We ran LDA on AlBP₂ (space group P-4m2) and found that its volume of the conventional unit cell is 61.87 Å³ and its number of atoms in the cell is 4. We ran rigid-ion Morse (force field) on CaTiO3 (space group Amm2) (remark: doubtful) and found that its volume of the conventional unit cell (10 atoms) is 113.9 Å³. When A15 Ti3Ir (space group Pm-3n) is calculated with r²SCAN, the volume of the conventional unit cell (Z = 2) is 124.7 Å³ and the volume per atom is 15.59 Å³. We ran r²SCAN on Ba₃Sc₄O₉ (space group R-3c) and found that its volume of the conventional unit cell (hexagonal axes) is 1383 Å³, its number of formula units Z is 6 and its volume per atom is 14.41 Å³. We ran r²SCAN on Ta₅NbC₂N (space group P1) and found that its volume of the conventional unit cell (Z = 1) is 122.8 Å³ and its volume per atom is 13.64 Å³. When TlCuFe₂S₄ (space group Cm) is calculated with r²SCAN, the volume of the conventional unit cell (Z = 2) is 398.4 Å³ and the volume per atom is 24.90 Å³. When HfPtSi (space group Pnma) is calculated with PBEsol, the volume of the conventional unit cell is 189.0 Å³, the number of atoms in the cell is 12 and the volume per atom is 15.75 Å³. We ran r²SCAN on InAl₃As₃Sb (space group Cm) (remark: doubtful: two programs disagree under PBEsol) and found that its volume of the conventional unit cell is 412.1 Å³, its number of formula units Z is 2 and its volume per atom is 25.76 Å³. When KZnBe₂F₈ (space group R-3) is calculated with r²SCAN, the volume of the conventional unit cell (hexagonal axes) is 431.6 Å³ and the number of formula units Z is 3. We ran r2SCAN+rVV10 on CH₆N₅NaO₃ (space group C2/c) and found that its volume of the conventional unit cell is 1212 Å³ and its number of formula units Z is 8. When BaCuGe₃ (space group I4mm) is calculated with PBEsol, the volume of the conventional unit cell is 204.6 Å³ and the number of formula units Z is 2. We ran MACE-MPA-0 (machine-learned potential) on Ti₂FeIr₂CoAl₂ (space group P-4m2) and found that its volume of the conventional unit cell (8 atoms) is 108.4 Å³ and its volume per atom is 13.55 Å³. We ran PET-OMat-S (machine-learned potential) on IrPtCoAl₃ (space group P4mm) and found that its volume of the conventional unit cell is 80.33 Å³ and its number of formula units Z is 1. We ran r²SCAN on MgCuP (space group P4/nmm) and found that its volume of the conventional unit cell (6 atoms) is 89.48 Å³ and its volume per atom is 14.91 Å³. We ran LDA on MgAl₂Ga (space group I-4m2) and found that its volume of the conventional unit cell (Z = 2) is 137.4 Å³ and its volume per atom is 17.18 Å³. We ran r²SCAN on NiSi₂ (nickel disilicide) (space group Fm-3m) and found that its volume of the conventional unit cell is 156.1 Å³ and its number of atoms in the cell is 12. When ZrTiSe₂Te₂ (space group P2/m) is calculated with LDA, the volume of the conventional unit cell is 148.1 Å³ and the number of formula units Z is 1. We ran r²SCAN on Na₂HgTe₂ (space group P2₁/m) and found that its volume of the conventional unit cell (Z = 2) is 286.5 Å³. When MnNiSn₄ (space group I4/mcm) is calculated with r2SCAN+rVV10, the volume of the conventional unit cell (Z = 4) is 484.8 Å³. When Pt₅Sn₂ (space group P4/mmm) is calculated with HSE06, the volume of the conventional unit cell (Z = 1) is 122.0 Å³ and the volume per atom is 17.42 Å³. We ran r2SCAN+rVV10 on Ce₂AmBi₃ (space group P-3m1) and found that its volume of the conventional unit cell is 207.7 Å³, its number of formula units Z is 1 and its volume per atom is 34.62 Å³. When UAu4Al (space group F-43m) is calculated with MACE-MPA-0 (machine-learned potential), the volume of the conventional unit cell (Z = 4) is 487.9 Å³. We ran HSE06 on Ba2Lu2O5 (space group P4/mmm) and found that its volume of the conventional unit cell (Z = 1) is 155.4 Å³. When AmMg2FeH8 (space group P-3m1) is calculated with r²SCAN, the volume of the conventional unit cell is 107.9 Å³ and the number of atoms in the cell is 12. When AgAu₂TeSe₃Br (space group Cm) is calculated with r²SCAN, the volume of the conventional unit cell (16 atoms) is 448.6 Å³ and the volume per atom is 28.04 Å³. We ran r²SCAN on Ti₂MnIr₂NiAl₂ (space group P-4m2) and found that its volume of the conventional unit cell (8 atoms) is 106.9 Å³ and its volume per atom is 13.37 Å³. When Pd₂ThO₆ (space group P-31m) is calculated with r2SCAN+rVV10, the volume of the conventional unit cell is 115.2 Å³, the number of atoms in the cell is 9 and the volume per atom is 12.80 Å³. When V₂GaC MAX phase is calculated with r²SCAN, the volume of the conventional unit cell (Z = 2) is 94.24 Å³. We ran r²SCAN on CrFe₂C (space group Pnma) and found that its volume of the conventional unit cell is 157.4 Å³ and its number of atoms in the cell is 16. When TiZrTaV (space group Pmm2) is calculated with PBEsol, the volume of the conventional unit cell is 68.62 Å³ and the number of atoms in the cell is 4. We ran revPBE0 on Hg₂Ge₂N₃As (space group C2) and found that its volume of the conventional unit cell (16 atoms) is 272.6 Å³. When LaFe2Si2O8 (space group P1) is calculated with r2SCAN+U, the volume of the conventional unit cell (Z = 1) is 175.6 Å³.